Simulation summary

With DFT-r2SCAN, we obtain for V4O8H (space group Pm) an E_f of -2.47 eV/atom.